Computed values

HSEsol run on triclinic (NH4)3LiSn4F12 (P1, triclinic) finished: unit-cell volume (32 atoms) = 396.5 Å³
r2SCAN run on hexagonal CaAcSi (P63/mmc, hexagonal) finished: unit-cell volume = 177.5 Å³, number of atoms in the cell = 6
PET-MAD-S 1.6 (machine-learned potential) run on rhombohedral LiInTe2 (R-3m, rhombohedral) finished: unit-cell volume (hexagonal axes) = 324.9 Å³, number of atoms in the cell = 12
MACE-MPA-0 (machine-learned potential) run on hexagonal WN (P-6m2, hexagonal) finished: unit-cell volume = 19.68 Å³, number of formula units Z = 1
r2SCAN+D3(BJ) run on Mg8Ga (I4/mmm) finished: unit-cell volume (Z = 2) = 377.6 Å³, volume per atom = 20.98 Å³
LDA run on Si-III finished: unit-cell volume = 282.0 Å³, number of atoms in the cell = 16, volume per atom = 17.63 Å³
PET-MAD-S 1.6+D3(BJ) (machine-learned potential) run on orthorhombic SrAl2S2Se2 (Cccm, orthorhombic) finished: unit-cell volume = 694.6 Å³, number of formula units Z = 4
r2SCAN run on orthorhombic Nb7B6C3 (Cmmm, orthorhombic) finished: unit-cell volume (Z = 2) = 337.6 Å³
SOGGA run on tetragonal Hf3Ru2Co (P4/mmm, tetragonal) finished: unit-cell volume = 95.16 Å³, number of atoms in the cell = 6
PET-OMAD-S (machine-learned potential) run on hexagonal Mo4GaGeC2 (P-6m2, hexagonal) finished: unit-cell volume (Z = 1) = 104.3 Å³, volume per atom = 13.04 Å³
PBEsol run on rhombohedral SmScP2 (R-3m, rhombohedral) finished: unit-cell volume (hexagonal axes, Z = 3) = 248.6 Å³
r2SCAN+rVV10 run on orthorhombic BaSc2Se4 (Pnma, orthorhombic) finished: unit-cell volume = 717.1 Å³, number of atoms in the cell = 28
optB86b-vdW run on RhNiAl2 (Pmma) finished: unit-cell volume = 101.7 Å³, number of atoms in the cell = 8, volume per atom = 12.71 Å³
r2SCAN+U run on Li3Ni2AlO6 (C2/m) finished: unit-cell volume = 198.0 Å³, number of formula units Z = 2
SCAN run on monoclinic W2Mo2Ge3Si5 (Pm, monoclinic) finished: unit-cell volume = 166.6 Å³, number of atoms in the cell = 12
MACE-MPA-0 (machine-learned potential) run on ZnSnO3 (C2/m) finished: unit-cell volume (Z = 4) = 264.7 Å³
r2SCAN run on orthorhombic Sm2WN4 (Fddd, orthorhombic) finished: unit-cell volume (56 atoms) = 884.2 Å³, volume per atom = 15.79 Å³
PBE run on hexagonal SnC (P63mc, hexagonal) finished: unit-cell volume (Z = 8) = 263.1 Å³
PBEsol run on HfTiGe2O8 (I-4) finished: unit-cell volume (24 atoms) = 236.2 Å³
r2SCAN run on tetragonal Sc4CoPt3 (I4/mmm, tetragonal) finished: unit-cell volume = 277.6 Å³, number of atoms in the cell = 16, volume per atom = 17.35 Å³
PBEsol run on monoclinic HfV2TiN2 (Pm, monoclinic) (remark: doubtful: the cell's symmetry or starting geometry may have kept it from a lower structure) finished: unit-cell volume = 71.44 Å³, number of atoms in the cell = 6
HSE06+D3 run on monoclinic C10H2I2O2S2 (C2/c, monoclinic) finished: unit-cell volume = 2519 Å³, number of atoms in the cell = 144, volume per atom = 17.50 Å³
HSE06+D3 run on rhombohedral ZnAlAsS (R3m, rhombohedral) finished: unit-cell volume (hexagonal axes, 12 atoms) = 248.3 Å³
PET-OMat-S (machine-learned potential) run on CaMgSc4Se8 (F-43m) finished: unit-cell volume (56 atoms) = 1490 Å³